First-principles data

crystal	symmetry	system	method	surface electron affinity χ [eV]
Cu2(dobdc) (C8H2Cu2O6)	-	(11-20)-oriented surface, outermost layer Cu, subsurface O, from the bulk band edges	HSE06 hybrid DFT	3.69
LiBi3O4At2	Amm2	(110) surface, 5.9 Å film	r2SCAN meta-GGA	3.16
orthorhombic ZnSiN2	Pna21	(010) surface, ending in N over ZnSi, from the bulk band edges	r2SCAN meta-GGA	2.67
tetragonal Mg4Te3Se (1 0 0) surface	#115	outermost layer Mg2TeSe, subsurface Mg2Te2, from the bulk band edges	HSE06 hybrid DFT	3.18
monoclinic CdSnGe2O6 (0 0 1) surface	#15	10.5 Å slab	HSE06 hybrid DFT	3.53
monoclinic Hg3ZrSe2Br6 (0 0 1) surface	#14	6.8 Å slab	GGA-PBEsol	3.93
GaAl2AsSb2	Cm	(010) surface, 8.5 Å film	r2SCAN meta-GGA	4.04
tetragonal PF5 (1 0 0) surface	#87	outermost layer half a layer of F, subsurface F, from the bulk band edges	r2SCAN+rVV10	3.17
orthorhombic GeNF (0 1 0) surface	#36	outermost layer F, subsurface Ge, from the bulk band edges	r2SCAN+rVV10	5.67
orthorhombic SrLaCuSe3 (1 3 0) surface	#63	outermost layer Cu, subsurface SrSe, from the bulk band edges	r2SCAN+rVV10	2.81
tetragonal NbV3O10 (1 0 2) surface	#115	outermost layer 2 O (out of NbO3), subsurface V (out of VO), O, VO (out of VO3) and 2 O, from the bulk band edges	HSE06 hybrid DFT	5.48
trigonal Ba3HfSn2O9 (01-12) surface	#164	outermost layer half a layer of O, subsurface BaSnO, 2 O and BaHfO, from the bulk band edges	HSE06 hybrid DFT	2.38
rhombohedral Zn2Sc2O5 (11-20) surface	#160	outermost layer Zn2Sc2O5, subsurface Zn2Sc2O5, from the bulk band edges	r2SCAN meta-GGA	2.31
tetragonal In4GeSb2Te (1 1 0) surface	#121	outermost layer half a layer of Sb, subsurface In, from the bulk band edges	HSE06 hybrid DFT	4.90
lead chlorapatite (Pb5(PO4)3Cl)	-	(10-10)-oriented surface, outermost layer Pb, subsurface 2 O, from the bulk band edges	HSE06 hybrid DFT	1.95
cubic Sr2Si (1 1 1) surface	#225	outermost layer Sr, subsurface Si, from the bulk band edges	HSE06 hybrid DFT	1.82